First-principles data

crystal & space group & case & theory & remark & result & expt. \\
\hline
ZrSnSe$_{3}$ & Pnma & - & r²SCAN+rVV10 & - & electron effective mass m$_{n}$* (density of states) 3.1 m₀; N$_{c}$ at 300 K 1.4e+20 cm^-3; gap to the next-higher conduction band 0.00 eV; m$_{h}$ 0.69 m₀; m$_{h}$* (DOS) 1.2 m₀; effective density of states in the valence band at 300 K 3.2e+19 cm^-3 & - \\
rock-salt NdS(100)/orthorhombic Sr$_{2}$Ta$_{2}$O$_{7}$(010) stack & - & - & r²SCAN+rVV10 & - & d$_{min}$ (film–substrate) 2.32 Å; interfacial dipole -0.72 eV & - \\
C$_{12}$H$_{6}$N$_{4}$O$_{2}$Zn & Pc & - & r²SCAN+rVV10 & - & elastic stiffness C44 12.8 GPa; elastic stiffness C55 9.4 GPa; elastic stiffness C66 18.4 GPa; elastic stiffness C15 -4.8 GPa; elastic stiffness C25 -12.5 GPa; elastic stiffness C35 -8.3 GPa & - \\
C$_{6}$H$_{10}$ & P-1 & - & r²SCAN+rVV10 & - & electron effective mass at 8° from the b axis 1.8 m₀; conduction-band effective mass at 20° from the c axis 5.4 m₀; m$_{e}$* at 19° from the (100) plane normal 8.1 m₀ & - \\
Hg$_{2}$Tl$_{7}$ & P-3m1 & - & DFT (r2SCAN) & - & worst-axis ρ$_{0λ}$ 16.2 ×10⁻¹⁶ Ω m² & - \\
Mg$_{2}$NiSbO$_{6}$ & P2$_{1}$/m & - & r²SCAN+U & - & ΔE$_{hull}$ 128 meV atom⁻¹; mass density 5.34 g/cm³; heat of formation with spin-orbit effects included -1.970 eV atom⁻¹ & - \\
Cd$_{4}$HgS$_{3}$Se$_{2}$ & Imm2 & - & MGGAC & - & theoretical energy gap 1.53 eV & - \\
Ti$_{2}$Pd$_{2}$GaSb & I-42d & - & DFT (r2SCAN) & without LO-TO splitting & highest optical phonon frequency at Γ 263 cm-1 & - \\
NaPdZr$_{2}$F$_{11}$ & C2/m & - & DFT (r2SCAN) & - & Na-site V$_{zz}$ 1.56 ×10²¹ V/m²; Na-site field-gradient asymmetry parameter 0.36; Na quadrupolar coupling constant C$_{Q}$ (absolute value) 3.92 MHz; highest ν$_{NQR}$(Na) 2.00 MHz; Zr-site V$_{zz}$ 7.41 ×10²¹ V/m²; Zr-site field-gradient asymmetry parameter 0.71 & - \\
LiTaO3 & P213 & - & DFT (r2SCAN) & - & shear modulus of elasticity 61.8 GPa; Young's modulus 160 GPa; Poisson's ratio ν 0.29; mass density 7.34 g/cm³; bulk modulus B 129 GPa; elastic anisotropy (universal index) 0.02 & LiTaO3 (R3c): Young's modulus 200 GPa (approximate value); LiTaO3 (trigonal, R3c): shear modulus 92.02 GPa (298 K, Hill average of measured adiabatic single-crystal elastic constants), Poisson's ratio 0.207 (298 K, Hill average of single-crystal elastic constants), density 7.45 g/cm³ (single crystal, 298 K), bulk modulus 126.36 GPa (298 K, Hill average of measured adiabatic single-crystal elastic constants) \\
Ti$_{3}$Nb$_{2}$Mo (101) & P2$_{1}$/m & - & DFT (r2SCAN) & - & γ$_{surf}$ 2.16 J/m² & - \\
Ta4NbRe3 & Pmmm & (112) surface & DFT (r2SCAN) & - & γ$_{surf}$ 3.16 J/m² & - \\
ZrTaCu$_{2}$Ge$_{4}$ & P4mm & - & DFT (r2SCAN) & - & Fermi-level DOS projected onto Zr 4d orbitals (per eV per Zr atom) 0.36; Fermi-level DOS projected onto Ta 5d orbitals (per eV per Ta atom) 0.33; Fermi-level DOS projected onto Cu 3d orbitals (per eV per Cu atom) 0.051; Fermi-level DOS projected onto Ge 4s orbitals (per eV per Ge atom) 0.011; Fermi-level DOS projected onto Ge 4p orbitals (per eV per Ge atom) 0.12 & - \\
LaHfNO2 & I212121 & - & vdW-DF-cx & - & average volume per atom 13.8 Å3/atom & - \\
CaAg$_{8}$Te$_{6}$ & R-3 & - & r²SCAN+rVV10 & - & density of states at the Fermi energy including spin-orbit interaction 0.47 per eV per atom & - \\
La$_{3}$O$_{2}$F$_{5}$ & Pnma & - & DFT (r2SCAN) & - & ΔE$_{hull}$ 18 meV atom⁻¹; cohesive energy E$_{c}$ 6.47 eV atom⁻¹; mass density 5.85 g/cm³ & - \\
CsCdCoH$_{6}$ & P312 & 6 GPa & DFT (r2SCAN) & - & theoretical lowest direct band-gap energy E$_{dir}$ 2.348 eV & - \\
Sn$_{2}$SiGeO$_{8}$ & Pmma & - & N12 & - & theoretical lowest direct band-gap energy E$_{dir}$ 1.820 eV & - \\
Ga$_{2}$Al & Cmmm & - & DFT (r2SCAN) & - & Al-site V$_{zz}$ -0.10 ×10²¹ V/m²; Al-site field-gradient asymmetry parameter 0.68; Al quadrupolar coupling constant C$_{Q}$ (absolute value) 0.341 MHz; highest ν$_{NQR}$(Al) 0.095 MHz & - \\
LaTi2Co2 & I4/mmm & - & DFT (r2SCAN) & metallic, and in good metals electrons carry most of the heat & B/G 5.09; longitudinal elastic wave velocity (v$_{l}$) 4.58 km/s; shear sound velocity 1.81 km/s; average sound speed v$_{avg}$ 2.05 km/s; characteristic Debye temperature Θ 234 K; amorphous limit of the lattice thermal conductivity 0.67 W/(m K) & - \\
Mo$_{4}$GaSnC$_{2}$ & P-6m2 & - & DFT (r2SCAN) & - & unscreened free-carrier plasma energy ħω_p 4.78 eV; minimum unscreened plasma energy over polarizations 3.42 eV; lowest bulk plasmon energy 19.48 eV; plasmonic figure of merit −ε′/ε″ at 633 nm 0.30; α$_{s}$ (opaque sample) 41 %; fraction of daylight transmitted by a 10-nm-thick film 28 % & - \\
CdZn4Se5 & I-4m2 & Se on Zn's site, site 4e at 0 0 0.2 & r²SCAN with HSE06 band edges & further charges may be stable & ZPL energy for electron capture by the +1 charge state 1.50 eV; relaxation energy E$_{rel}$ (electron capture, initial charge +1) 0.50 eV; mean phonon energy E$_{ph}$ for capture of an electron by the +1 charge state 21 meV; lower bound to the Huang-Rhys S factor for electron capture at a centre in charge state +1 23.2; classical nonradiative multiphonon (NMP) barrier for electron capture in charge state +1 0.51 eV; free-to-bound emission peak (radiative electron capture, initial q = +1) 1.00 eV & - \\
MnCo$_{2}$Pd & P3m1 & - & PBEsol+DMFT & - & largest long-lived d-shell local moment in the paramagnetic state 3.452 μ_B; largest instantaneous d-shell moment m$_{inst}$ 3.637 μ_B & - \\
a-Si$_{36.36}$N$_{18.18}$O$_{45.45}$ (at.%) & - & Te-on-Si substitution & hybrid DFT (HSE06) & this method failed its lab check in oxides; a learned potential made the glass; HSE06 spreads holes too much in silica & SD of the (0/-1) level above E$_{V}$ over sites 0.49 eV & - \\
La$_{2}$MoO$_{6}$ & I4$_{1}$/acd & - & r²SCANh & - & ε(0) 14.4 & - \\
MgNi$_{6}$Al$_{8}$ & R-3 & - & DFT (r2SCAN) & - & worst-axis ρ$_{0λ}$ 17.9 ×10⁻¹⁶ Ω m² & - \\
Li2Ca3Al & P-3m1 & - & DFT (r2SCAN) & - & theoretical energy gap 0.00 eV & - \\
In$_{2}$Ga$_{2}$Se$_{3}$Te & Pm & isolated sheet, 2 layers thick & r²SCAN+D3(BJ) & - & cleavage energy E$_{cl}$ 0.27 J/m² & - \\
Rb2LaNb2O7Cl & P4/mmm & - & DFT (r2SCAN) & - & theoretical energy gap 2.07 eV & - \\
ordered Mg$_{0.125}$Zn$_{0.875}$Se & F-43m & Se self-interstitial & r²SCAN with HSE06 band edges & - & FWHM at 300 K of the luminescence from electron capture by a centre of charge +1 0.27 eV & - \\
Ti$_{6}$CoSn$_{2}$ & P-62m & - & DFT (r2SCAN) & - & distance between the nearest titanium and cobalt atoms 2.41 Å; distance between the nearest titanium and tin atoms 2.85 Å & - \\
CePuPBr2 & P3m1 & - & r²SCAN+rVV10 & - & density of states at the Fermi energy including spin-orbit interaction 0.69 per eV per atom & - \\